Simulation summary

Crystal & Symmetry & Case & Method & Remark & Result & observed \\
\hline
Cd3HgZn2Te6 & P3m1, no. 156 & - & PET-OMat-S (machine-learned potential) & - & minimum optical phonon frequency ω_min at the Γ point (imaginary modes negative) 17.58 cm⁻¹; κ_l,avg (300 K) 1.777 W/mK; basal-plane (⊥ c) lattice thermal conductivity at T = 300 K 1.940 W/mK; c-axis phonon thermal conductivity κ_ph at T = 300 K 1.452 W/mK; average lattice thermal conductivity of the isotopically pure crystal at 300 K 1.796 W/mK & - \\
Sr2ZnGa3 & Cm, no. 8 & - & r2SCAN meta-GGA & - & Sr 4d partial density of states at the Fermi level per eV per Sr atom 0.32; Zn 3d partial density of states at the Fermi level per eV per Zn atom 0.009; Ga 4s partial density of states at the Fermi level per eV per Ga atom 0.023; Ga 4p partial density of states at the Fermi level per eV per Ga atom 0.32 & - \\
VNiGa & P6_3/mmc, no. 194 & - & MACE-MPA-0 (machine-learned potential) & - & G_H 63.36 GPa; isotropic Young's modulus in the Voigt–Reuss–Hill (VRH) scheme 166.4 GPa; elastic stiffness constant C11 262.0 GPa; elastic stiffness constant C12 115.0 GPa; elastic stiffness constant C13 86.03 GPa; elastic stiffness constant C33 243.2 GPa & - \\
orthorhombic strontium carbonate (101)/cubic zirconia(110) & - & - & r2SCAN+rVV10 with HSE06 band edges & - & valence band discontinuity ΔE_v (positive if higher in the film) -1.00 eV; conduction band discontinuity ΔE_c (positive if higher in the film) 0.40 eV & - \\
GeSiON2 & P2_1, no. 4 & - & r2SCAN meta-GGA & - & switching energy barrier ΔE (upper limit) 323 meV/atom; upper bound on the ideal switching field 246 MV/cm; E_nonpolar − E_polar 323 meV/atom & - \\
Zn2SnO4 & Cmmm, no. 65 & conduction electrons & r2SCAN+SOC & - & maximum PF/τ at 300 K 1.8 ×10¹⁰ W/(m K² s); maximum PF/τ at 600 K 5.1 ×10¹⁰ W/(m K² s); maximum PF/τ at 900 K 9.2 ×10¹⁰ W/(m K² s) & - \\
F-43m ScAuSn(100) on I4/mmm Ca4P2O(001) & - & - & r2SCAN+rVV10 with HSE06 band edges & - & valence band discontinuity ΔE_v (positive if higher in the film) 2.14 eV; conduction band discontinuity ΔE_c (positive if higher in the film) 0.26 eV & - \\
Ag2CuCoO4 & P2/m, no. 10 & - & r2SCAN meta-GGA & - & Curie–Weiss temperature -95 K & - \\
TiNi9Ga2 & P4/mmm, no. 123 & - & r2SCAN meta-GGA & - & volume per atom 11.2 A^3/atom & - \\
Y2SbTe & R-3m, no. 166 & - & HSE06 hybrid DFT & - & minimum optical phonon frequency ω_min at the Γ point (imaginary modes negative) 115.6 cm⁻¹ & - \\
glassy Si0.7Zn0.3O1.7 & - & - & r2SCAN+rVV10 & a learned potential made the glass & harmonic specific heat at 100 K 0.262 J/g·K; harmonic specific heat at 150 K 0.387 J/g·K; harmonic specific heat at 200 K 0.489 J/g·K; harmonic specific heat at 250 K 0.574 J/g·K; harmonic specific heat at 300 K 0.644 J/g·K; harmonic specific heat at 400 K 0.749 J/g·K & - \\
CaCl2 & R-3m & - & HSE06+BSE & - & lowest bright exciton energy 5.977 eV; n at 589 nm including e–h interaction 1.811 & CaCl2 (hydrophilite, Pnnm): refractive index = 1.605 (at 589 nm) \\
LaO & I-43m, no. 217 & - & r2SCAN+rVV10 & - & occupation n_5d per La atom 1.4; mean energy of the filled lanthanum 5d states measured from the Fermi level -3.68 eV; occupation n_4f per La atom 0.2; mean energy of the filled lanthanum 4f states measured from the Fermi level -3.90 eV; occupation n_2p per O atom 4.7; mean energy of the filled oxygen 2p states measured from the Fermi level -5.07 eV & - \\
Sr8Ga3N8 & C2/m & - & r2SCAN meta-GGA & - & electronic DOS at the Fermi energy 0.080 per eV per atom & - \\
K4Pa3SnO12 & Im-3m & - & r2SCAN meta-GGA & - & plasma frequency ω_p 1.24 eV; r.m.s. Fermi speed 1.03 ×10⁵ m/s; bulk resistivity × electron mean free path 36.4 ×10⁻¹⁶ Ω m²; spin polarisation of the current -99 % & - \\
ReOF4 & C2/c, no. 15 & (001)-oriented surface, O termination above F and ReF2, from the bulk band edges & r2SCAN+rVV10 & - & surface ionisation energy 6.85 eV & - \\
Ba2MoZnN & P4/mmm, no. 123 & - & SevenNet-l3i5 (machine-learned potential) & - & G_H 23.00 GPa; isotropic Young's modulus in the Voigt–Reuss–Hill (VRH) scheme 60.64 GPa; elastic stiffness constant C11 83.48 GPa; elastic stiffness constant C12 21.46 GPa; elastic stiffness constant C13 25.16 GPa; elastic stiffness constant C33 246.3 GPa & - \\
wadeite-type Rb2TiSi3O9 & - & (10-12)-oriented surface, O (out of SiO) termination above O (out of RbO), O, Rb (out of RbO), O, Si, Si (out of SiO) and Rb, from the bulk band edges & HSE06 hybrid DFT & - & CBM depth below vacuum 2.05 eV & - \\
ordered Cd0.125Zn0.875Se & F-43m, no. 216 & - & r2SCAN meta-GGA & - & C11 85.3 GPa; C12 51.7 GPa; C44 37.2 GPa & - \\
TiN & - & - & r2SCAN meta-GGA & - & ħω_p 7.9 eV; v_F,rms 0.74 ×10⁶ m/s; logarithmic average phonon frequency ω_log 34 meV; Allen–Dynes root-mean-square phonon frequency ω_2 41 meV; product λ⟨ω²⟩ of electron-phonon coupling strength and mean-square phonon energy 1300 meV²; phonon energy at which the cumulative electron-phonon coupling λ(ω) reaches half its total 29 meV & plasma energy = 7 eV \\
MoReTe4 & P-6m2, no. 187 & under 2 GPa pressure & r2SCAN+rVV10 & - & calculated band gap E_g 0.00 eV & - \\
Zr4Co3Ge & Pm, no. 6 & - & r2SCAN meta-GGA & - & C44 74.9 GPa; C55 39.0 GPa; C66 82.7 GPa; C15 4.6 GPa; C25 0.3 GPa; C35 10.4 GPa & - \\
Al2BAs3 & P3m1, no. 156 & +0.5% strain applied along the [0001] axis & HSE06 hybrid DFT & - & calculated E_g (direct) 1.218 eV & - \\
tetragonal LaOF & P4/nmm & S on F's site & r2SCAN with HSE06 band edges & - & emission FWHM at 300 K for electron capture in charge state 0 0.61 eV & - \\